Ta2WS6 in Cm by PBE+D3(BJ) -> unit-cell volume 326.6 Å³, number of formula units Z 2
CaNiN in P4/mmm by PBEsol -> cell volume (Z = 1) 43.63 Å³
monoclinic aluminum orthoborate (AlBO3) in No. 15 by r²SCAN -> cell volume V 220.6 Å³, number of atoms in the cell 20
tetragonal Zr4Si4SeS3 in No. 107 by PBEsol -> cell volume V 407.4 Å³, number of atoms in the cell 24
rhombohedral MgIrAs2 in No. 160 by PBE -> unit-cell volume (hexagonal axes) 287.4 Å³, number of formula units Z 3, volume per atom 23.95 Å³
wurtzite beryllium oxide by optB88-vdW -> volume of the unit cell 27.88 Å³, number of atoms in the cell 4
monoclinic Ca6Sc15Th2HfO32 in No. 6 by r²SCAN -> conventional cell volume 671.4 Å³, number of formula units Z 1
rutile iron(II) fluoride in No. 136 by PBEsol -> cell volume V (Z = 2) 71.68 Å³
α-nitrogen (N) by SCAN+rVV10 -> unit cell volume (8 atoms) 151.7 Å³
orthorhombic HfPt6Ag in No. 38 by PBEsol -> conventional cell volume (48 atoms) 745.1 Å³
orthorhombic silicon (Si) in No. 55 by Tersoff (force field) -> unit cell volume 336.1 Å³, number of atoms in the cell 16
trigonal Ge2ScGaTe5 in No. 156 by rev-vdW-DF2 -> volume of the conventional unit cell (9 atoms) 250.7 Å³, volume per atom 27.85 Å³
τ-AlMn in P4/mmm by PBE -> unit cell volume 26.44 Å³, number of formula units Z 1, volume per atom 13.22 Å³
hexagonal KGeSb in No. 186 by PBEsol -> unit-cell volume (6 atoms) 188.1 Å³
triclinic LiHI3 in No. 2 by r2SCAN+rVV10 -> cell volume V (Z = 2) 306.8 Å³
orthorhombic MnCoAs in No. 62 by r²SCAN -> unit cell volume 167.6 Å³, number of atoms in the cell 12
VRu2NbN4 in P3m1 by PBEsol -> unit cell volume 77.97 Å³, number of atoms in the cell 8, volume per atom 9.746 Å³
trigonal NiCuAl in No. 156 by LDA -> cell volume V (Z = 1) 35.10 Å³, volume per atom 11.70 Å³
tetragonal CrNbN2 in No. 123 by PBEsol -> volume of the conventional unit cell 38.61 Å³, number of atoms in the cell 4
orthorhombic PbNiO2 in No. 74 by r²SCAN -> volume of the unit cell 212.5 Å³, number of atoms in the cell 16, volume per atom 13.28 Å³
monoclinic K3TlO3 in No. 14 by r²SCAN -> unit cell volume 573.4 Å³, number of formula units Z 4
orthorhombic sodium trithiophosphate (Na3POS3) in No. 36 by r²SCAN -> volume of the unit cell (32 atoms) 648.0 Å³
trigonal SrZr2As3 in No. 164 by SCAN -> conventional cell volume 138.4 Å³, number of formula units Z 1
rhombohedral NaPCO in No. 160 by SCAN -> unit cell volume (hexagonal axes, Z = 3) 236.5 Å³
CBiO3 in R-3m by optPBE-vdW -> unit-cell volume (hexagonal axes) 424.7 Å³, number of formula units Z 6
Ti2Nb2C3N in I4/mmm by LDA -> unit cell volume 163.4 Å³, number of atoms in the cell 16
orthorhombic AgFeCl3 in No. 63 by r²SCAN -> unit cell volume (Z = 4) 402.4 Å³
MoAl2 in P2/m by PBEsol -> volume of the unit cell (Z = 2) 91.06 Å³, volume per atom 15.18 Å³
hexagonal LiSe in No. 194 by r²SCAN -> volume of the unit cell 154.5 Å³, number of atoms in the cell 8
body-centered cubic titanium by PBE -> unit-cell volume (2 atoms) 34.51 Å³
CeYO3 in Pnma by r²SCAN -> volume of the unit cell (20 atoms) 301.0 Å³
trigonal CrMnPBi in No. 156 by PBEsol -> volume of the conventional unit cell 66.54 Å³, number of formula units Z 1